Calculated properties

[HSEsol] orthorhombic W₂Cr₃Mo (space group Amm2, No. 38): mean atomic volume = 13 Å³ per atom